Computed values

Crystal & Symmetry & Case & Method & Result \\
\hline
BiGd₃O₇ & Cmcm, orthorhombic & - & HSE06 & computed min. direct gap 2.98 eV; computed band gap including spin-orbit coupling 2.73 eV \\
RuMgSbO₆ & P4₂nm, tetragonal & recoil-free γ-ray resonance absorption by antimony-121 & r²SCAN & isomer shift at Sb nuclei (InSb standard) 7.90 mm/s; electric quadrupole interaction parameter eQV_zz for antimony 1.87 mm/s; EFG Vzz (Sb) -4.27 ×10²¹ V/m²; antimony electric field gradient (EFG) asymmetry parameter 0.49 \\